Calculated properties

crystal  symmetry  functional  unit cell volume [Å³]  number of formula units Z
Nb2WMo2  C2/m  GGA-PBEsol  161.3  2